When Cs₂SnBr₄Cl₂ [C2/m] is calculated with r2SCAN+rVV10, the EFG tensor eigenvalue V_zz for Br is 38.4 ×10²¹ V/m², the η_Q(Br) is 0.10, the modulus of the bromine nuclear quadrupole coupling e²Qq/h is 287 MHz, the highest zero-field quadrupole resonance frequency of the Br nuclei is 144 MHz, the EFG tensor eigenvalue V_zz for Cl is 17.7 ×10²¹ V/m² and the η_Q(Cl) is 0.10.
When Al₂AmSe₄ [Cccm] is calculated with r2SCAN+rVV10, the EFG tensor eigenvalue V_zz for Al is -0.87 ×10²¹ V/m², the η_Q(Al) is 0.29, the modulus of the aluminum nuclear quadrupole coupling e²Qq/h is 3.08 MHz and the highest zero-field quadrupole resonance frequency of the Al nuclei is 0.908 MHz.
When VCo5Ga4 [P4/mmm] is calculated with r2SCAN meta-GGA, the EFG tensor eigenvalue V_zz for V is 3.08 ×10²¹ V/m², the η_Q(V) is 0.05, the modulus of the vanadium nuclear quadrupole coupling e²Qq/h is 3.87 MHz and the highest zero-field quadrupole resonance frequency of the V nuclei is 0.828 MHz.
When MgAgSn₂ [P4/mmm] is calculated with r2SCAN meta-GGA, the EFG tensor eigenvalue V_zz for Sn is 7.93 ×10²¹ V/m² and the η_Q(Sn) is 0.40.
When Ba₂SrGeO [P4/mmm] is calculated with r2SCAN+rVV10, the EFG tensor eigenvalue V_zz for Ba is -12.2 ×10²¹ V/m², the η_Q(Ba) is 0.02, the modulus of the barium nuclear quadrupole coupling e²Qq/h is 69.6 MHz, the highest zero-field quadrupole resonance frequency of the Ba nuclei is 34.8 MHz, the EFG tensor eigenvalue V_zz for Sr is -10.4 ×10²¹ V/m² and the η_Q(Sr) is 0.00.
When ScPt₅ [C2/m] is calculated with r2SCAN meta-GGA, the EFG tensor eigenvalue V_zz for Sc is 0.99 ×10²¹ V/m², the η_Q(Sc) is 0.42, the modulus of the scandium nuclear quadrupole coupling e²Qq/h is 5.29 MHz and the highest zero-field quadrupole resonance frequency of the Sc nuclei is 1.11 MHz.
We ran r2SCAN meta-GGA on CeNbO₄Cl [C2/m] and found that its EFG tensor eigenvalue V_zz for Cl is 4.14 ×10²¹ V/m², its η_Q(Cl) is 0.67, its modulus of the chlorine nuclear quadrupole coupling e²Qq/h is 8.19 MHz and its highest zero-field quadrupole resonance frequency of the Cl nuclei is 4.39 MHz.
When YFeCuSi₂ [I4̄m2] is calculated with r2SCAN meta-GGA, the EFG tensor eigenvalue V_zz for Y is -1.21 ×10²¹ V/m², the η_Q(Y) is 0.27, the EFG tensor eigenvalue V_zz for Fe is -1.09 ×10²¹ V/m², the η_Q(Fe) is 0.52, the EFG tensor eigenvalue V_zz for Cu is 0.61 ×10²¹ V/m² and the η_Q(Cu) is 0.26.
We ran r2SCAN+rVV10 on BaCa4Se5 [C2/m] and found that its EFG tensor eigenvalue V_zz for Ba is 3.87 ×10²¹ V/m², its η_Q(Ba) is 0.43, its modulus of the barium nuclear quadrupole coupling e²Qq/h is 22.1 MHz and its highest zero-field quadrupole resonance frequency of the Ba nuclei is 11.4 MHz.
When Hf2AuC [R-3m] is calculated with r2SCAN meta-GGA, the EFG tensor eigenvalue V_zz for Hf is 7.98 ×10²¹ V/m², the η_Q(Hf) is 0.00, the modulus of the hafnium nuclear quadrupole coupling e²Qq/h is 650 MHz, the highest zero-field quadrupole resonance frequency of the Hf nuclei is 139 MHz and the η_Q(C) is 0.00.
When K₂ZrH₆ [Ama2] is calculated with r2SCAN meta-GGA, the EFG tensor eigenvalue V_zz for K is 3.40 ×10²¹ V/m², the η_Q(K) is 0.54, the modulus of the potassium nuclear quadrupole coupling e²Qq/h is 4.96 MHz, the highest zero-field quadrupole resonance frequency of the K nuclei is 2.60 MHz, the EFG tensor eigenvalue V_zz for Zr is 5.69 ×10²¹ V/m² and the η_Q(Zr) is 0.62.
When ordered Mg₀.₇₅Zn₀.₂₅Pd [I4/mmm] is calculated with r2SCAN meta-GGA, the EFG tensor eigenvalue V_zz for Pd is 2.09 ×10²¹ V/m², the η_Q(Pd) is 0.23, the modulus of the palladium nuclear quadrupole coupling e²Qq/h is 33.3 MHz, the highest zero-field quadrupole resonance frequency of the Pd nuclei is 9.89 MHz, the EFG tensor eigenvalue V_zz for Zn is 1.02 ×10²¹ V/m² and the η_Q(Zn) is 0.00.
When Zr₂VTe₄ [C2/m] is calculated with r2SCAN+rVV10, the EFG tensor eigenvalue V_zz for Zr is -4.62 ×10²¹ V/m², the η_Q(Zr) is 0.19, the modulus of the zirconium nuclear quadrupole coupling e²Qq/h is 19.7 MHz, the highest zero-field quadrupole resonance frequency of the Zr nuclei is 5.86 MHz, the EFG tensor eigenvalue V_zz for V is -0.91 ×10²¹ V/m² and the η_Q(V) is 0.84.
We ran r2SCAN meta-GGA on V5W2Cr2 [P-1] and found that its EFG tensor eigenvalue V_zz for W is -7.82 ×10²¹ V/m², its η_Q(W) is 0.42, its EFG tensor eigenvalue V_zz for Cr is 0.55 ×10²¹ V/m², its η_Q(Cr) is 0.29, its modulus of the chromium nuclear quadrupole coupling e²Qq/h is 2.01 MHz and its highest zero-field quadrupole resonance frequency of the Cr nuclei is 1.02 MHz.
We ran r2SCAN meta-GGA on Cu₂BS₃ [Cc] and found that its EFG tensor eigenvalue V_zz for B is 0.46 ×10²¹ V/m², its η_Q(B) is 0.99, its modulus of the boron nuclear quadrupole coupling e²Qq/h is 0.448 MHz and its highest zero-field quadrupole resonance frequency of the B nuclei is 0.258 MHz.
We ran r2SCAN meta-GGA on GdCuAl₂ [Cmmm] and found that its EFG tensor eigenvalue V_zz for Gd is 5.06 ×10²¹ V/m², its η_Q(Gd) is 0.40, its modulus of the gadolinium nuclear quadrupole coupling e²Qq/h is 156 MHz, its highest zero-field quadrupole resonance frequency of the Gd nuclei is 79.8 MHz, its EFG tensor eigenvalue V_zz for Cu is -0.63 ×10²¹ V/m² and its η_Q(Cu) is 0.82.
When Mn₂RuSi [Pmm2] is calculated with r2SCAN meta-GGA, the EFG tensor eigenvalue V_zz for Ru is 5.23 ×10²¹ V/m², the η_Q(Ru) is 0.54, the modulus of the ruthenium nuclear quadrupole coupling e²Qq/h is 58.2 MHz, the highest zero-field quadrupole resonance frequency of the Ru nuclei is 16.6 MHz, the EFG tensor eigenvalue V_zz for Si is 1.85 ×10²¹ V/m² and the η_Q(Si) is 0.85.
When LaAl₃Br₁₂ [P3₁21] is calculated with r2SCAN+rVV10, the EFG tensor eigenvalue V_zz for La is -4.17 ×10²¹ V/m², the η_Q(La) is 0.93, the modulus of the lanthanum nuclear quadrupole coupling e²Qq/h is 20.8 MHz and the highest zero-field quadrupole resonance frequency of the La nuclei is 4.04 MHz.
We ran r2SCAN meta-GGA on IrPtAl2 [P4/mmm] and found that its EFG tensor eigenvalue V_zz for Al is 0.20 ×10²¹ V/m², its η_Q(Al) is 0.00, its modulus of the aluminum nuclear quadrupole coupling e²Qq/h is 0.719 MHz and its highest zero-field quadrupole resonance frequency of the Al nuclei is 0.216 MHz.
We ran r2SCAN+rVV10 on Cs₂Rb₃KH₆ [C2/m] and found that its EFG tensor eigenvalue V_zz for Cs is 2.70 ×10²¹ V/m², its η_Q(Cs) is 0.84, its modulus of the cesium nuclear quadrupole coupling e²Qq/h is 0.224 MHz, its highest zero-field quadrupole resonance frequency of the Cs nuclei is 0.044 MHz, its EFG tensor eigenvalue V_zz for K is 0.59 ×10²¹ V/m² and its η_Q(K) is 0.02.
We ran r2SCAN meta-GGA on Rh₅BeGa₄ [P4/mmm] and found that its EFG tensor eigenvalue V_zz for Be is 0.06 ×10²¹ V/m², its η_Q(Be) is 0.00, its modulus of the beryllium nuclear quadrupole coupling e²Qq/h is 0.076 MHz and its highest zero-field quadrupole resonance frequency of the Be nuclei is 0.038 MHz.
We ran r2SCAN meta-GGA on Ni₃InSnS₂ [R3̄m] and found that its EFG tensor eigenvalue V_zz for Ni is 1.81 ×10²¹ V/m², its η_Q(Ni) is 0.59, its modulus of the nickel nuclear quadrupole coupling e²Qq/h is 7.07 MHz, its highest zero-field quadrupole resonance frequency of the Ni nuclei is 3.74 MHz, its EFG tensor eigenvalue V_zz for In is 21.6 ×10²¹ V/m² and its η_Q(In) is 0.00.
We ran r2SCAN meta-GGA on BaLaAlO₄ [P2₁/m] and found that its EFG tensor eigenvalue V_zz for Ba is -11.0 ×10²¹ V/m², its η_Q(Ba) is 0.10, its modulus of the barium nuclear quadrupole coupling e²Qq/h is 62.8 MHz, its highest zero-field quadrupole resonance frequency of the Ba nuclei is 31.5 MHz, its EFG tensor eigenvalue V_zz for La is 12.4 ×10²¹ V/m² and its η_Q(La) is 0.85.
We ran r2SCAN+rVV10 on Sr₅Si₂As₆ [Pbam] and found that its EFG tensor eigenvalue V_zz for Si is -1.72 ×10²¹ V/m² and its η_Q(Si) is 0.76.